First-principles data

| formula | symmetry | theory | result |
|---|---|---|---|
| Ni4V3Sb4 | #215 | r2SCAN+rVV10 | unit cell volume (Z = 1) 195.2 Å³ |
| Sn6As4OS | Cm | r2SCAN meta-GGA | unit cell volume 569.8 Å³; number of formula units Z 2 |
| Pb3MgS4 | #156 | HSE06 hybrid DFT | unit cell volume (Z = 1) 251.4 Å³ |
| ZnTi | #123 | OFR2 | unit cell volume (2 atoms) 29.90 Å³ |
| Ti2Co | #225 | DFT (PBE) | unit cell volume (Z = 4) 194.3 Å³; volume per atom 16.19 Å³ |
| SnZrHfGeO8 | #47 | DFT (PBEsol) | unit cell volume 141.3 Å³; number of formula units Z 1 |
| AlIn2P2As | #164 | r2SCAN meta-GGA | unit cell volume 119.2 Å³; number of atoms in the cell 6; volume per atom 19.86 Å³ |
| ilmenite-type MgGeO3 | - | rigid-ion Morse (force field) | unit cell volume (hexagonal axes, 30 atoms) 297.7 Å³; volume per atom 9.924 Å³ |